MgBeHg4S6 (Cm) by GGA-PBEsol => unit cell volume (Z = 2) 540.3 Å³
PdPtTe4 (P2/m, No. 10) by PET-MAD-S 1.6 (machine-learned potential) => unit cell volume (6 atoms) 154.9 Å³, volume per atom 25.82 Å³
L12 Pt3Sn by AM05 => unit cell volume 63.77 Å³, number of formula units Z 1
PdPtZr2 (Cmmm, No. 65) by r²SCAN => unit cell volume 147.8 Å³, number of formula units Z 2, volume per atom 18.48 Å³